First-principles data

Calculations on monoclinic Pt$_8$Si$_2$B [C2/m] with DFT-r2SCAN yield an elastic constant (C11) of 280 GPa, an elastic constant (C12) of 216 GPa, an elastic constant (C13) of 174 GPa, an elastic constant (C22) of 302 GPa, an elastic constant (C23) of 161 GPa and an elastic constant (C33) of 364 GPa.
Calculations on rock-salt scandium(III) nitride with DFT-r2SCAN yield an elastic constant (C11) of 417 GPa, an elastic constant (C12) of 111 GPa and an elastic constant (C44) of 180 GPa.
With DFT-r2SCAN, we obtain for monoclinic Mg$_8$PdZn$_2$ [C2/m] an elastic constant (C46) of 1.8 GPa.
Calculations on tetragonal Sr$_2$Ni$_3$PdGe$_4$ [P$\bar{4}$m2] with DFT-r2SCAN yield an elastic constant (C11) of 158 GPa, an elastic constant (C12) of 46.4 GPa, an elastic constant (C13) of 74.1 GPa, an elastic constant (C33) of 135 GPa, an elastic constant (C44) of 57.6 GPa and an elastic constant (C66) of 27.9 GPa.
With r2SCAN+U+rVV10, we obtain for orthorhombic NH$_4$V(HPO$_3$)$_2$ [Cmc2$_1$] an elastic constant (C11) of 196 GPa, an elastic constant (C12) of 60.0 GPa, an elastic constant (C13) of 28.4 GPa, an elastic constant (C22) of 160 GPa, an elastic constant (C23) of 28.6 GPa and an elastic constant (C33) of 45.2 GPa.
With DFT-r2SCAN, we obtain for tetragonal HfTi$_2$Pd [P4mm] an elastic constant (C11) of 212 GPa, an elastic constant (C12) of 87.8 GPa, an elastic constant (C13) of 116 GPa, an elastic constant (C33) of 163 GPa, an elastic constant (C44) of 77.8 GPa and an elastic constant (C66) of 68.6 GPa.
With r2SCAN+rVV10, we obtain for monoclinic Sr$_3$Zn$_2$As$_4$ [C2/m] an elastic constant (C46) of 6.1 GPa.
With DFT-r2SCAN, we obtain for hexagonal CuAuSb$_3$ [P$\bar{6}$c2] an elastic constant (C11) of 90.9 GPa, an elastic constant (C12) of 53.7 GPa, an elastic constant (C13) of 64.2 GPa, an elastic constant (C33) of 146 GPa and an elastic constant (C44) of 17.5 GPa.
Calculations on hexagonal Y$_3$RhGa$_3$Sn$_2$ [P$\bar{6}$2m] with DFT-r2SCAN yield an elastic constant (C11) of 115 GPa, an elastic constant (C12) of 48.7 GPa, an elastic constant (C13) of 48.3 GPa, an elastic constant (C33) of 160 GPa and an elastic constant (C44) of 70.4 GPa.
With r2SCAN+U, we obtain for monoclinic Ca$_2$MnNb$_2$O$_8$ [C2/c] an elastic constant (C11) of 152 GPa, an elastic constant (C12) of 90.0 GPa, an elastic constant (C13) of 74.8 GPa, an elastic constant (C22) of 159 GPa, an elastic constant (C23) of 105 GPa and an elastic constant (C33) of 236 GPa.
With DFT-r2SCAN, we obtain for Gd2Fe12P7 [Pm] an elastic constant (C44) of 86.6 GPa, an elastic constant (C55) of 85.8 GPa, an elastic constant (C66) of 84.7 GPa, an elastic constant (C15) of 6.6 GPa, an elastic constant (C25) of -6.0 GPa and an elastic constant (C35) of 2.6 GPa.
Calculations on cubic TaMnRuAl [F$\bar{4}$3m] with DFT-r2SCAN yield an elastic constant (C11) of 346 GPa, an elastic constant (C12) of 151 GPa and an elastic constant (C44) of 129 GPa.
With r2SCAN+rVV10, we obtain for monoclinic AgBS$_2$ [C2/c] an elastic constant (C44) of 8.1 GPa, an elastic constant (C55) of 44.8 GPa, an elastic constant (C66) of 18.9 GPa, an elastic constant (C15) of 7.0 GPa, an elastic constant (C25) of -4.0 GPa and an elastic constant (C35) of -29.0 GPa.
With r2SCAN+U, we obtain for hexagonal K$_2$Mn$_3$V$_2$O$_8$(CO$_3$) [P6$_3$/m] an elastic constant (C11) of 121 GPa, an elastic constant (C12) of 52.2 GPa, an elastic constant (C13) of 47.0 GPa, an elastic constant (C33) of 146 GPa and an elastic constant (C44) of 28.2 GPa.
Calculations on GdAl [Pbcm] with DFT-r2SCAN yield an elastic constant (C11) of 132 GPa, an elastic constant (C12) of 36.2 GPa, an elastic constant (C13) of 28.7 GPa, an elastic constant (C22) of 131 GPa, an elastic constant (C23) of 30.5 GPa and an elastic constant (C33) of 112 GPa.
Calculations on monoclinic BaPtSb$_2$ [P2/m] with r2SCAN+rVV10 yield an elastic constant (C46) of -30.1 GPa.
Calculations on C12H20N10O6Zn [P-1] with r2SCAN+rVV10 yield an elastic constant (C44) of 22.3 GPa, an elastic constant (C55) of 4.4 GPa, an elastic constant (C66) of 3.9 GPa, an elastic constant (C14) of 5.7 GPa, an elastic constant (C15) of 2.2 GPa and an elastic constant (C16) of -0.9 GPa.
With r2SCAN+U, we obtain for rhombohedral NiSc$_2$SnO$_6$ [R3] an elastic constant (C15) of -1.9 GPa.
Calculations on CdFe2Br8 [C2/m] with r2SCAN+U+rVV10 yield an elastic constant (C46) of -1.2 GPa.
With DFT-r2SCAN, we obtain for cubic CaCu$_4$Ge [F$\bar{4}$3m] an elastic constant (C11) of 142 GPa, an elastic constant (C12) of 81.6 GPa and an elastic constant (C44) of 48.8 GPa.
With r2SCAN+rVV10, we obtain for monoclinic C$_6$H$_8$Cl$_2$O$_4$Pb$_2$ [P2$_1$/c] an elastic constant (C46) of -0.8 GPa.
Calculations on rhombohedral LaSc$_3$Al$_8$ [R3m] with DFT-r2SCAN yield an elastic constant (C11) of 167 GPa, an elastic constant (C12) of 44.8 GPa, an elastic constant (C13) of 48.8 GPa, an elastic constant (C33) of 151 GPa, an elastic constant (C44) of 69.2 GPa and an elastic constant (C14) of 4.3 GPa.
With DFT-r2SCAN, we obtain for cubic Ta$_3$RhAl$_2$C [Fd$\bar{3}$m] an elastic constant (C11) of 444 GPa, an elastic constant (C12) of 130 GPa and an elastic constant (C44) of 160 GPa.
With DFT-r2SCAN, we obtain for Ca2Ir2In3Ga [Cm] an elastic constant (C44) of 65.1 GPa, an elastic constant (C55) of 36.2 GPa, an elastic constant (C66) of 31.9 GPa, an elastic constant (C15) of -2.1 GPa, an elastic constant (C25) of 0.9 GPa and an elastic constant (C35) of -3.9 GPa.